{"compound": "CoPrO3", "space_group": "Cmcm, No. 63", "system": "double counting: following, kelvin: 600", "method": "PBEsol+DMFT at 600 K", "remark": "4f levels left out", "magnetic ions' share of the states at the poorer edge of that gap [%]": 69}